Crystal  Symmetry  Method  Remark  Net magnetic moment [μB/formula unit]
SrMnInP  P4/nmm  EV93  another spin order may be lower  4.00
NaCa3TiO5  C2/m  DFT (r2SCAN)  -  0.00
V3Cr2Fe  P4/mmm  DFT (r2SCAN)  -  1.10
Rb2LiHoF6  Fm-3m  hybrid DFT (HSE06)  another spin order may be lower  4.0
Ti4WCu3  P4/mmm  DFT (PBEsol)  another spin order may be lower  1.86
FeHfF6  R-3  DFT (r2SCAN)  another spin order may be lower  4.0
double perovskite Ba2DySbO6  -  DFT (r2SCAN)  other calculations of this phase find no net moment  5.0
Ru2AlAs  P21  DFT (r2SCAN)  -  0.00